[r2SCAN+rVV10] LaSb3 (Pm-3m): modulus of rigidity = 16.3 GPa, modulus of elasticity = 45.2 GPa, ν = 0.38, mass per unit volume = 7.51 g/cm³, incompressibility K = 64.0 GPa, universal anisotropy index A^U = 2.7